First-principles data

We ran r2SCAN+rVV10 on AgBiSn₂ (space group No. 166) and found that its volume of the unit cell (hexagonal axes) is 311.4 Å³ and its number of atoms in the cell is 12.
We ran GGA-PBEsol on BaZnSn (space group Cmc21) and found that its volume of the unit cell is 364.9 Å³ and its number of formula units Z is 4.
When lithium metatitanate (space group No. 15) is calculated with r2SCAN meta-GGA, the volume of the unit cell (24 atoms) is 206.0 Å³.
We ran r2SCAN+rVV10 on S₂Se₂TiW (space group No. 160) and found that its volume of the unit cell (hexagonal axes, 18 atoms) is 359.0 Å³.
We ran GGA-PBEsol on BrCl₅GeRbTl (space group No. 44) and found that its volume of the unit cell is 482.1 Å³ and its number of formula units Z is 2.
When Y6WO12 (space group R-3) is calculated with HSE06 hybrid DFT, the volume of the unit cell (hexagonal axes, 57 atoms) is 765.1 Å³ and the volume per atom is 13.42 Å³.
We ran PET-OMAD-S (machine-learned potential) on Cs2Ag2Cd2Te3Se (space group C2) and found that its volume of the unit cell is 623.4 Å³, its number of formula units Z is 2 and its volume per atom is 31.17 Å³.
We ran SevenNet-l3i5 (machine-learned potential) on Sn3PbCl8 (space group Cm) and found that its volume of the unit cell (Z = 2) is 752.3 Å³.
We ran r2SCAN+rVV10 on In₅KSe₈ (space group No. 12) and found that its volume of the unit cell (28 atoms) is 756.8 Å³.
When K2TaSbO6 (space group P4/mmm) is calculated with GGA-PBEsol, the volume of the unit cell (Z = 1) is 126.3 Å³.
We ran vdW-DF2 on cubic InSc₃ and found that its volume of the unit cell (Z = 1) is 95.93 Å³.
We ran r2SCAN+rVV10 on O₄SSi (space group No. 62) and found that its volume of the unit cell is 324.2 Å³ and its number of formula units Z is 4.
When NaCl-type lithium iodide is calculated with r2SCAN meta-GGA, the volume of the unit cell (Z = 4) is 215.5 Å³.
We ran GFN1-xTB (tight binding) on Si₂Sn (space group No. 156) and found that its volume of the unit cell is 301.2 Å³, its number of formula units Z is 4 and its volume per atom is 25.10 Å³.
When Be₄InIr (space group No. 216) is calculated with r2SCAN meta-GGA, the volume of the unit cell (Z = 4) is 256.6 Å³ and the volume per atom is 10.69 Å³.
When Cu₄Mn₇O₁₆ (space group No. 6) is calculated with r2SCAN meta-GGA, the volume of the unit cell (Z = 1) is 278.9 Å³.
When Al₂BaO₆Zr (space group No. 123) is calculated with rigid-ion Morse (force field), the volume of the unit cell is 105.6 Å³ and the number of atoms in the cell is 10.
We ran SevenNet-l3i5 (machine-learned potential) on IrRu₈ (space group No. 139) and found that its volume of the unit cell (Z = 2) is 252.3 Å³.
When MgHg2 (space group I4/mmm) is calculated with GGA-PBEsol, the volume of the unit cell (Z = 2) is 126.7 Å³.
When BaCu₁₀P₄ (space group No. 12) is calculated with GGA-PBEsol, the volume of the unit cell is 828.6 Å³ and the number of atoms in the cell is 60.
When GeSi (space group No. 69) is calculated with GGA-PBEsol, the volume of the unit cell is 268.3 Å³ and the number of formula units Z is 8.
We ran DFT-LDA on Hf₂N₈NbSc₂Zr₃ (space group No. 65) and found that its volume of the unit cell (Z = 2) is 355.2 Å³.
We ran DFT-LDA on TiVN2 (space group P4/mmm) and found that its volume of the unit cell (4 atoms) is 34.70 Å³.
When AlInPSb (space group No. 160) is calculated with DFT-LDA, the volume of the unit cell (hexagonal axes, 12 atoms) is 317.6 Å³.
When Cu₃NiO₅ (space group No. 2) is calculated with r2SCAN+U, the volume of the unit cell (18 atoms) is 174.6 Å³ and the volume per atom is 9.700 Å³.
When B4N3P (space group Amm2) is calculated with PET-OMAD-S (machine-learned potential), the volume of the unit cell is 116.7 Å³, the number of atoms in the cell is 16 and the volume per atom is 7.294 Å³.
When Al₂Dy₅Pt₂Y₃ (space group No. 216) is calculated with r2SCAN meta-GGA, the volume of the unit cell (Z = 8) is 2491 Å³ and the volume per atom is 25.95 Å³.
When CdGaPSe (space group No. 160) is calculated with PET-MAD-S 1.6 (machine-learned potential), the volume of the unit cell (hexagonal axes, Z = 3) is 288.0 Å³ and the volume per atom is 24.00 Å³.
When CaGe₂Se₄Sr (space group No. 10) is calculated with GGA-PBEsol, the volume of the unit cell (8 atoms) is 198.5 Å³ and the volume per atom is 24.81 Å³.
When Ag₅AlTe₄ (space group No. 1) is calculated with r2SCAN+rVV10, the volume of the unit cell is 262.6 Å³ and the number of atoms in the cell is 10.
When AgHgGa3Sb4 (space group P-43m) is calculated with r2SCAN+rVV10, the volume of the unit cell (9 atoms) is 255.7 Å³ and the volume per atom is 28.41 Å³.
When AgZn₃ (space group No. 187) is calculated with r2SCAN meta-GGA, the volume of the unit cell is 59.96 Å³ and the number of atoms in the cell is 4.